At the r²SCAN+rVV10 level, NaOs2O4 (space group P-1) shows a total spin moment per formula unit of 0.00 μB.

At the DFT (r2SCAN) level, magnesium selenide (MgSe) (space group P-43m) shows a total magnetization of 0.00 μB per formula unit.

According to DFT (r2SCAN), Sr2YF7 (space group P-1) has a net moment per formula unit of 0.00 μB.

According to r²SCAN+rVV10, MgHgSeS (space group R3m) has a total magnetization per formula unit of 0.00 μ_B.

At the DFT (r2SCAN) level, EuIn4 (space group C2/m) shows a total magnetization per formula unit of 7.08 μ_B.

According to DFT-PBEsol, RuIrCo2 (space group C2/m) (remark: another spin order may be lower) has a net moment of 2.55 μB/formula unit.

At the DFT (r2SCAN) level, CsTmS2 (space group R-3m) (remark: other calculations of this phase find no net moment) shows a net moment per formula unit of 2.0 μB.

According to DFT-PBEsol, Ir2Co8NiRh (space group C2) (remark: another spin order may be lower) has a net magnetic moment of 13.73 μB per formula unit.

At the HISS level, Sc2Mn3Cd4 (space group Fmmm) (remark: another spin order may be lower) shows a total magnetic moment of 12.14 μB/formula unit.

At the DFT (r2SCAN) level, BaMn2P2 (space group I4/mmm) shows a total magnetic moment per formula unit of 0.00 μB.

According to vdW-DF2, Fe2CoPt3 (space group Cmmm) has a total magnetization of 8.49 μB per formula unit.

According to r²SCAN+D3, BiCu3O2(SeO3)2Cl (space group Pmmn) has a total spin moment of 3.0 μB/formula unit.